DFT results

## AlGeLi (F4̄3m), Ge antisite on the Al site (GeAl), growth conditions most conducive to defect formation
r2SCAN with HSE06 band edges results
defect formation energy ΔH_D,q (q = +1, E_F = E_V): 0.41 eV
defect formation energy ΔH_D,q (q = 0, E_F = E_V): 0.82 eV

## Ca3MnN3 (Cmcm), at 600 K
r²SCAN results
frequency ω at which the normalized cumulative κ_L reaches 50%: 85 cm^-1
frequency ω at which the normalized cumulative κ_L reaches 90%: 219 cm^-1

## cubic Lu₂O₃(100) with an orthorhombic ZnAs(100) overlayer
r2SCAN+rVV10 results
work of separation per unit area: 1.19 J/m2
shortest interatomic distance across the interface: 1.98 Å
interfacial dipole energy: 1.02 eV

## AlIn₂ (I4/mcm)
r²SCAN results
average net Bader charge per In atom: -0.07 e
average net Bader charge per Al atom: 0.15 e

## Ca6RhCu2 (P21/c)
r²SCAN results
ρλ along the worst axis: 44.6 ×10⁻¹⁶ Ω m²

## La₂SnZn (Fm3̄m)
r²SCAN results
CIELAB lightness L*: 79
a* (CIELAB colour): -3
b* coordinate in CIELAB colour space: -3
colour coordinate C* (CIELAB): 4

## HgSnCl6 (R-3)
PBEsol results
formation enthalpy: -0.82 eV atom⁻¹

## Cd₃SSe₂ (Cc), H interstitial (Hᵢ)
HSE06 results
(+/0) defect level above the top of the valence band: 1.67 eV
(+/0) defect level below the bottom of the conduction band: 0.02 eV

## BCrF₆In (P1)
r2SCAN+U shifted to the HSE06 gap results
lowest photon energy with direct absorption coefficient α_dir ≥ 1 μm⁻¹: 3.81 eV
calculated excess of the optical onset over the energy gap: 0.15 eV
lowest photon energy with direct absorption coefficient α_dir ≥ 10 μm⁻¹: 3.98 eV
direct contribution to the absorption coefficient at 589 nm: 0.00 per μm
η_max of an ideal 0.5 μm thick solar cell (direct transitions only): 0.2 %

## Ag2HgGeS4 (Pc), interstitial H, in the growth that favours it most
r2SCAN with HSE06 band edges results
formation energy with the Fermi level at midgap: 0.79 eV

## LiPbSbS3 (P21/m)
r2SCAN shifted to the HSE06 gap results
calculated excess of the optical onset over the energy gap: 0.08 eV
lowest photon energy with direct absorption coefficient α_dir ≥ 10 μm⁻¹: 2.05 eV
direct contribution to the absorption coefficient at 589 nm: 12 per μm
η_max of an ideal 0.5 μm thick solar cell (direct transitions only): 29.9 %

## monolayer ZrSe₂ stacked on monolayer PtTeS
r2SCAN+rVV10 with HSE06 band edges results
remark: this method failed a lab check: barrier for holes
valence band offset (PtTeS relative to ZrSe₂): -0.442 eV

## B₃BiNiO₇ (Aem2)
r2SCAN+U results
spontaneous electric polarisation (P_s): 40.9 μC cm⁻²
ferroelectric switching barrier (upper bound): 20.2 meV/atom
upper bound on the polar well depth: 20.2 meV/atom
intrinsic coercive field E_c (upper bound): 13.4 MV/cm
energy of the nonpolar reference structure relative to the polar phase: 20.2 meV/atom

## AuAgF6 (R-3)
PBEsol results
remark: doubtful
ε_s: 18.0

## CaPtP (Pmc21)
r²SCAN results
Pt–P nearest-neighbor distance: 2.28 Å
Ca–P nearest-neighbor distance: 2.98 Å

## YMg2Pd5 (I4/mmm)
r²SCAN results
ħω_max: 43 meV